Calculated properties

According to learned potential, on a structure that it relaxed and DFT didn't, a (102) slab of CoNiAl2 (space group #123) (slab: large) has a ΔE_C* (MLFF energy and relaxation, not DFT-relaxed) of 2.015 eV, a CH3 adsorption energy from a machine learning potential (structure relaxed with that potential, not DFT) of 0.48 eV and a MLIP adsorption energy of C relative to that of CH3 (MLIP-relaxed structure, no DFT relaxation) of 1.54 eV.